DFT results

When Rb2TiO3 [C2/m] is calculated with r2SCAN meta-GGA, the self-trapping energy EST for electrons is 0.72 eV, the energy of the self-trapped electron level below the conduction band edge is 1.70 eV and the depth of the self-trapped electron level on Ti is 1.70 eV.